1. In7Pb5 (space group Pmm2): PET-MAD-S 1.6 (machine-learned potential) conventional cell volume (12 atoms) 340.4 Å³, volume per atom 28.37 Å³
2. BiS2Tl (space group R3m): DFT-HSE06 conventional cell volume (hexagonal axes, 12 atoms) 332.6 Å³
3. Y4SnWS2 (space group P2/m): HSE03 conventional cell volume (8 atoms) 188.6 Å³
4. dolomite-type B2BaO6Sn: DFT-PBEsol conventional cell volume (hexagonal axes) 385.2 Å³, number of atoms in the cell 30
5. MoS2Se2W (space group P-6m2): r²SCAN+rVV10 conventional cell volume 116.1 Å³, number of formula units Z 1
6. Mg4Se3S (space group Pm-3m): AM05 conventional cell volume 160.1 Å³, number of formula units Z 1
7. Se4SnZr (space group P2/m): DFT (LDA) conventional cell volume (6 atoms) 147.6 Å³
8. K2Mn3S4 (space group P2/c): DFT-r2SCAN conventional cell volume 421.7 Å³, number of atoms in the cell 18, volume per atom 23.43 Å³
9. SrMg2Sb2 (space group P-3m1): rev-vdW-DF2 conventional cell volume (5 atoms) 154.8 Å³
10. CuPt-ordered Ga2AsSb (space group R3m): PET-MAD-S 1.6 (machine-learned potential) conventional cell volume (hexagonal axes) 310.0 Å³, number of formula units Z 3
11. N4PbSnZn2 (space group Pmn21): DFT-HSE06 conventional cell volume (Z = 2) 223.2 Å³, volume per atom 13.95 Å³
12. Ag5Al2Y (space group Immm): DFT-r2SCAN conventional cell volume 303.4 Å³, number of formula units Z 2
13. Ba3Bi2 (space group R-3): DFT-r2SCAN conventional cell volume (hexagonal axes, 45 atoms) 2113 Å³
14. Zn5Pb3Si4 (space group P-43m): DFT-r2SCAN conventional cell volume 262.0 Å³, number of atoms in the cell 12
15. Ga3LaO6 (space group C2/c): r²SCAN+rVV10 conventional cell volume (40 atoms) 487.6 Å³
16. AlIrTaTi (space group F-43m): HISS (remark: not the ground state) conventional cell volume (Z = 4) 247.2 Å³
17. Al2In (space group P-3m1): PET-MAD-S 1.6 (machine-learned potential) conventional cell volume 57.49 Å³, number of formula units Z 1
18. OV (space group Cmcm): r²SCAN+U conventional cell volume 79.92 Å³, number of atoms in the cell 8
19. Ag3CdO4 (space group Pm-3n): DFT-r2SCAN conventional cell volume 212.0 Å³, number of atoms in the cell 16
20. AuGe2Zr (space group P4/mmm): LAK conventional cell volume (Z = 1) 74.46 Å³
21. ZrNb2N3 (space group P-3m1): DFT-PBE conventional cell volume (6 atoms) 66.73 Å³
22. AgGe2Na5S7 (space group C2/c): DFT-r2SCAN conventional cell volume 1347 Å³, number of atoms in the cell 60, volume per atom 22.45 Å³
23. 2H-SnS2 (space group P-3m1): PET-OMAD-S+D3(BJ) (machine-learned potential) conventional cell volume (Z = 1) 63.00 Å³, volume per atom 21.00 Å³
24. Pd2NiGe4 (space group R-3m): HSE12s+SOC conventional cell volume (hexagonal axes) 340.6 Å³, number of atoms in the cell 21